- triclinic Cu$_{5}$O$_{5}$N (space group P$\bar{1}$): r2SCAN+U+rVV10 unit cell volume (Z = 2) 250.6 Å³
- Y6Tl2N (space group Fm-3m): r²SCAN volume of the unit cell (36 atoms) 912.6 Å³